Simulation summary

La1 N1 Si2 Ti2 [#139] by HISS -> wavenumber of the lowest-lying optical phonon at the Brillouin zone centre (negative if imaginary) 101.8 cm⁻¹
Cl7 Cs3 Pu1 [#8] by r2SCAN+rVV10 shifted to the HSE06 gap -> calculated onset energy in excess of the band gap E<sub>g</sub> 0.04 eV, direct absorption onset at α = 10 μm⁻¹ 3.75 eV, direct contribution to the absorption coefficient at 589 nm 0.00 per μm, theoretical maximum power conversion efficiency of a 0.5 μm thick solar cell from direct absorption 9.7 %
Co<sub>0.746</sub>Ni<sub>0.254</sub> [#225], random mixed crystal by r2SCAN meta-GGA -> cell volume per atom 10.7 Å³/atom
BaCu13 [Fm-3c] by r2SCAN meta-GGA -> K<sub>0</sub> 111 GPa
In2 Mo1 S2 [#194] by vdW-DF-cx -> density 6.12 g cm⁻³, energy relative to the most stable decomposition products 60 meV per atom, DOS(E<sub>F</sub>) 0.30 per eV per atom
Ag2 As1 Ga1 O4 [#164] by HSE06 hybrid DFT -> cell volume per atom 13.1 Å³/atom
Rb1 Rh1 S2 [#166] by r2SCAN meta-GGA -> isotropic shear modulus μ (Hill approximation) 39.35 GPa, Young's modulus (Voigt–Reuss–Hill average) 99.71 GPa, C<sub>11</sub> 149.8 GPa, C<sub>12</sub> 44.33 GPa, C<sub>13</sub> 41.97 GPa
N4 W1 Zn3 [#31], mobile holes (h⁺) by r2SCAN + SOC -> thermopower S with 1e+18 carriers/cm³ at 600 K 668 μV/K, thermopower S with 1e+19 carriers/cm³ at 600 K 470 μV/K, thermopower S with 1e+20 carriers/cm³ at 600 K 281 μV/K, thermopower S with 1e+21 carriers/cm³ at 600 K 134 μV/K
Al1 Ir1 Ru1 Zr1 [#216], (1 1 0) surface plane, 4.4 Å thick film by revTPSS -> work function 4.18 eV
B1 O3 Ti1 [#15] by r2SCAN+U -> root-mean-square displacement of oxygen atoms along a at 298 K 0.070 Å, rms displacement of O along the b axis at 298 K 0.068 Å, u<sub>rms</sub>,∥c(O, 298 K) 0.079 Å
Ga2 Y1 Zn2 [#139] by r2SCAN meta-GGA -> wavenumber of the lowest-lying optical phonon at the Brillouin zone centre (negative if imaginary) 76.07 cm⁻¹
Cl6 Mn1 Ti1 [#148], strained +2.25% in shear between [11-20] and [0001] by MACE-MPA-0 (machine-learned potential) -> strain energy 0.706 meV per atom, shear stress 0.416 GPa